Simulation summary

Formula; Space group; Case; Method; Result
pyrite-type SiP2; -; start: r²SCAN; G0W0 from r²SCAN; "G0W0 quasiparticle lifetime of electrons 2 eV above the Fermi level 15.5 fs; electron inelastic mean free path λ at 2 eV in the G0W0 approximation 8.4 nm; τh at 2 eV (G₀W₀) 13.2 fs; hole λ_inel (2 eV, G₀W₀) 6.1 nm; electron inelastic mean free path λ at 5 eV in the G0W0 approximation 2.5 nm"
rhombohedral LiHf4S7; R3m; start: r²SCAN; G0W0 from r²SCAN; "G0W0 quasiparticle lifetime of electrons 2 eV above the Fermi level 4.8 fs; electron inelastic mean free path λ at 2 eV in the G0W0 approximation 2.0 nm; electron inelastic mean free path λ at 5 eV in the G0W0 approximation 0.7 nm"
orthorhombic ScC; Pnma; -; G0W0 from r²SCAN; "G0W0 quasiparticle lifetime of electrons 2 eV above the Fermi level 4.1 fs; electron inelastic mean free path λ at 2 eV in the G0W0 approximation 1.3 nm; electron inelastic mean free path λ at 5 eV in the G0W0 approximation 0.3 nm"
trigonal Ca2Y; P-3m1; start: r²SCAN; G0W0 from r²SCAN; "G0W0 quasiparticle lifetime of electrons 2 eV above the Fermi level 2.7 fs; electron inelastic mean free path λ at 2 eV in the G0W0 approximation 0.7 nm; τh at 2 eV (G₀W₀) 1.3 fs; hole λ_inel (2 eV, G₀W₀) 0.9 nm; electron inelastic mean free path λ at 5 eV in the G0W0 approximation 0.2 nm"